DFT results

[r2SCAN] Mg2Ag6In (P42/mnm, #136): net moment = 0.00 μB/formula unit
[r2SCAN+rVV10] Cs5Na4Te4 (I4/mmm, #139): net moment = 0.78 μB/formula unit
[r2SCAN+U] Na3MnCr3O8 (R-3m, #166): net moment = 0.00 μB/formula unit
[rVV10] YFe2CoC (P4/mmm, #123) (remark: doubtful: the result may owe much to the strain of another method's geometry; another spin order may be lower): net moment = 2.02 μB/formula unit
[rSCAN] CoCu (P-6m2): net moment = 1.8 μB/formula unit
[r2SCAN] NaBH3 (R-3m, #166): net moment = 0.00 μB/formula unit
[r2SCAN+U+rVV10] AgMnF4 (C2/m, #12): net moment = 0.00 μB/formula unit
[r2SCAN] IrBeSi (Pnma): net moment = 0.00 μB/formula unit